First-principles data

Compound	Symmetry	Theory	Remark	Lattice thermal conductivity across the c axis at 300 K [W/(m K)]	Lattice thermal conductivity along the c axis at 300 K [W/(m K)]	lab value
AgInTe₂	P4̄m2	r²SCAN	doubtful: two programs disagree under PBEsol	2.542	2.294	AgInTe2 (chalcopyrite, I-42d): thermal conductivity 0.8 W/(m K) (polycrystal, total thermal conductivity), thermal conductivity 0.015 W/(cm K)